First-principles data

compound, symmetry, case, method, remark, result, measured
amorphous Ge43Si21S36, -, -, r2SCAN+rVV10, a learned potential made the glass, vibrational entropy at 300 K 3.51 k_B per atom; zero-point energy 43.7 meV/atom, -
Sr₃ZnNiO₆, R3̄c, -, r2SCAN+U, -, isochoric heat capacity (50 K) 35 J/(mol K); isochoric heat capacity (100 K) 101 J/(mol K); isochoric heat capacity (200 K) 185 J/(mol K); isochoric heat capacity (298 K) 224 J/(mol K); isochoric heat capacity (600 K) 260 J/(mol K); isochoric heat capacity (1000 K) 268 J/(mol K), -
EuPb₃, Pm3̄m, -, r2SCAN, -, energy above hull 0.0 meV/atom; cohesive energy 3.15 eV/atom; states at Fermi level 0.27 per eV per atom; unenhanced Sommerfeld coefficient 2.52 mJ/(mol K²); density 10.71 g/cm³; formation energy with spin-orbit coupling -0.511 eV/atom, "formation enthalpy = -41.94 kcal/mol (AuCu3 type, 298 K, DTA)"
Th6Mn23-type Yb₆Fe₂₃, Fm3̄m, -, r2SCAN, -, energy above hull 68 meV/atom; cohesive energy 4.06 eV/atom; states at Fermi level 1.24 per eV per atom; unenhanced Sommerfeld coefficient 85.0 mJ/(mol K²); density 8.89 g/cm³; formation energy with spin-orbit coupling 0.040 eV/atom, -
a-Ta₆₂Si₃₈ (at.%), -, -, r2SCAN, a learned potential made the glass, states at Fermi level 0.47 per eV per atom; bare Sommerfeld coefficient 1.3 ×10⁻⁴ k_B/K per atom, -
Na4UTe5, I4/m, -, r2SCAN+rVV10, -, energy above hull 90 meV/atom; cohesive energy 3.23 eV/atom; states at Fermi level 0.46 per eV per atom; unenhanced Sommerfeld coefficient 10.9 mJ/(mol K²); density 5.13 g/cm³; formation energy with spin-orbit coupling -0.939 eV/atom, -
LuIr₃Si₇, R3̄c, -, "r2SCAN, quasi-harmonic to first order, at constant pressure, with the electrons' part, if any", -, heat capacity at constant pressure at 300 K by r2SCAN 241 J/(mol K), -
HfFeIrGa, F4̄3m, -, r2SCAN, -, isochoric heat capacity (50 K) 24.4 J/(mol K); isochoric heat capacity (100 K) 63.2 J/(mol K); isochoric heat capacity (200 K) 88.0 J/(mol K); isochoric heat capacity (298 K) 94.4 J/(mol K); isochoric heat capacity (600 K) 98.4 J/(mol K); isochoric heat capacity (1000 K) 99.2 J/(mol K), -
Co₅Ni₂Pt, Pmmn, -, r2SCAN, -, energy above hull 32 meV/atom; cohesive energy 4.87 eV/atom; states at Fermi level 0.65 per eV per atom; unenhanced Sommerfeld coefficient 12.24 mJ/(mol K²); density 11.15 g/cm³; formation energy with spin-orbit coupling -0.038 eV/atom, -
Mg₂Bi, P4/nmm, -, r2SCAN+rVV10, -, energy above hull 91 meV/atom; cohesive energy 2.23 eV/atom; states at Fermi level 0.41 per eV per atom; unenhanced Sommerfeld coefficient 2.88 mJ/(mol K²); density 5.61 g/cm³; formation energy with spin-orbit coupling -0.144 eV/atom, -
TiB12, Fm-3m, -, PBEsol+DMFT, -, electronic heat capacity coefficient γ 4.43 mJ/(mol K²), -
Mg2Ag5Zn5, C2/m, -, r2SCAN, -, energy above hull 30 meV/atom; cohesive energy 2.17 eV/atom; states at Fermi level 0.23 per eV per atom; unenhanced Sommerfeld coefficient 6.5 mJ/(mol K²); density 7.88 g/cm³, -
PdAl2 with Co on 3 of 7 Pd sites, -, -, r2SCAN, it fails the test of stability, volume change on forming from the elements 7.62 %; heat of formation -0.462 eV/atom; energy above competing phases 0.13 eV/atom, -
Y₃CoB₇, Cmcm, -, r2SCAN, -, energy above hull 44 meV/atom; cohesive energy 6.08 eV/atom; states at Fermi level 0.22 per eV per atom; unenhanced Sommerfeld coefficient 5.7 mJ/(mol K²); density 5.32 g/cm³, -
yttrium oxytelluride (Y2O2Te), I4/mmm, -, PET-OMAD-S (machine-learned potential), -, entropy at 298.15 K 132.45 J/(mol K), -
BaIr₆Al₁₂, R3̄m, -, r2SCAN, -, energy above hull 32 meV/atom; cohesive energy 5.43 eV/atom; states at Fermi level 0.28 per eV per atom; unenhanced Sommerfeld coefficient 12.7 mJ/(mol K²); density 8.21 g/cm³; formation energy with spin-orbit coupling -0.795 eV/atom, -
Hf₂ZrPt₄Sb₄, I4̄2m, -, r2SCAN, -, vibrational entropy (50 K) 48 J/(mol K); vibrational entropy (100 K) 153 J/(mol K); vibrational entropy (200 K) 311 J/(mol K); vibrational entropy (298 K) 415 J/(mol K); vibrational entropy (600 K) 602 J/(mol K); vibrational entropy (1000 K) 741 J/(mol K), -
amorphous Ge24As10Te42Se24, -, -, r2SCAN+rVV10, a learned potential made the glass, vibrational entropy at 300 K 5.35 k_B per atom; zero-point energy 23.3 meV/atom, -
CoMn(PO₄)₂, P2₁/m, -, r2SCAN+U, -, vibrational entropy (50 K) 8 J/(mol K); vibrational entropy (100 K) 37 J/(mol K); vibrational entropy (200 K) 113 J/(mol K); vibrational entropy (298 K) 181 J/(mol K); vibrational entropy (600 K) 342 J/(mol K); vibrational entropy (1000 K) 481 J/(mol K), -
Ag₃Sn, I4/mmm, -, r2SCAN, -, energy above hull 42 meV/atom; cohesive energy 2.93 eV/atom; states at Fermi level 0.30 per eV per atom; unenhanced Sommerfeld coefficient 2.84 mJ/(mol K²); density 9.73 g/cm³; formation energy with spin-orbit coupling 0.044 eV/atom, "Ag3Sn (Cu3Ti type (oP8), Pmmn): density = 9.93 g/cm³; Ag3Sn (Pmmn): formation enthalpy = -16.8 kJ/mol (298 K)"
RbSm2Ag3Se5, Cmcm, -, r2SCAN+rVV10, -, vibrational entropy (50 K) 86 J/(mol K); vibrational entropy (100 K) 211 J/(mol K); vibrational entropy (200 K) 380 J/(mol K); vibrational entropy (298 K) 484 J/(mol K); vibrational entropy (600 K) 673 J/(mol K); vibrational entropy (1000 K) 813 J/(mol K), -
MgCuAgIn, F-43m, -, r2SCAN, -, energy above hull 52 meV/atom; cohesive energy 2.82 eV/atom; states at Fermi level 0.20 per eV per atom; unenhanced Sommerfeld coefficient 1.84 mJ/(mol K²); density 7.48 g/cm³, -
Zr₃CrAl₂C₂, P3m1, -, PBEsol+DMFT, -, electronic heat capacity coefficient γ 16.224 mJ/(mol K²), -
amorphous Ge34Se66, -, -, r2SCAN+rVV10, a learned potential made the glass, vibrational entropy at 300 K 4.76 k_B per atom; zero-point energy 28.7 meV/atom, -
W3Cr, Fm-3m, -, PBEsol+DMFT, -, electronic heat capacity coefficient γ 5.964 mJ/(mol K²), -
Ru₃Ni, Cmmm, on the lattice of Fe3Ni, PBEsol+DMFT, -, electronic heat capacity coefficient γ 18.868 mJ/(mol K²), -
SrCu2AlSe4, I-42m, -, r2SCAN, -, energy above hull 69 meV/atom; cohesive energy 3.87 eV/atom; states at Fermi level 0.45 per eV per atom; unenhanced Sommerfeld coefficient 8.48 mJ/(mol K²); density 5.09 g/cm³, -
Os₁₅PdSi₁₆, R3, -, "r2SCAN, quasi-harmonic to first order, at constant pressure, with the electrons' part, if any", -, heat capacity at constant pressure at 300 K by r2SCAN 704 J/(mol K), -
YCoGa3Ge, Cmcm, element: Ga, "r2SCAN, harmonic", -, ratio of the lowest phonon gap's upper edge to its lower (1 if there is no gap) by r2SCAN 1.12; zero-point energy by r2SCAN 28.9 meV per atom; vibrational entropy at 298 K by r2SCAN 210.6 J/(mol K); mean frequency of Ga's vibrations by r2SCAN 148 cm⁻¹; mean force constant of Ga by r2SCAN 102 N/m; root-mean-square displacement of Ga along one axis at 0 K by r2SCAN 0.0438 Å, -
SrMgCoF₆, P3̄1c, -, r2SCAN+U, -, vibrational entropy (50 K) 18.0 J/(mol K); vibrational entropy (100 K) 62.1 J/(mol K); vibrational entropy (200 K) 151.2 J/(mol K); vibrational entropy (298 K) 222.3 J/(mol K); vibrational entropy (600 K) 366.3 J/(mol K); vibrational entropy (1000 K) 478.8 J/(mol K), -
Pd3Cu2Au7, Fmmm, -, r2SCAN, -, energy above hull 19 meV/atom; cohesive energy 3.76 eV/atom; states at Fermi level 0.29 per eV per atom; unenhanced Sommerfeld coefficient 8.3 mJ/(mol K²); density 15.86 g/cm³; formation energy with spin-orbit coupling -0.100 eV/atom, -
α-boron (B), -, -, r2SCAN, -, vibrational entropy (50 K) 0.0 J/(mol K); vibrational entropy (100 K) 0.3 J/(mol K); vibrational entropy (200 K) 2.2 J/(mol K); vibrational entropy (298 K) 5.3 J/(mol K); vibrational entropy (600 K) 16.1 J/(mol K); vibrational entropy (1000 K) 27.0 J/(mol K), B (phase not stated): standard entropy = 1.4 cal/(mol K)